formula  functional  result
Pm-3m ZrIr₃(111)/P-3m1 HfS₂(0001)  r2SCAN+rVV10  shortest interatomic distance across the interface 2.30 angstrom; dipole-induced potential shift at the interface -0.37 eV
Cmcm VB(010)/Ia-3 Dy₂O₃(110)  r2SCAN+rVV10  shortest interatomic distance across the interface 1.82 angstrom; dipole-induced potential shift at the interface 2.53 eV
P41212 SiO2(100) on Imma Zn2SnO4(100) [spinel (110)], fit 2  r2SCAN+rVV10  shortest interatomic distance across the interface 1.61 angstrom
Fd-3m C(110)/Fddd Ag₂SeO₄(011)  r2SCAN+rVV10  shortest interatomic distance across the interface 1.44 angstrom; dipole-induced potential shift at the interface 0.0315 eV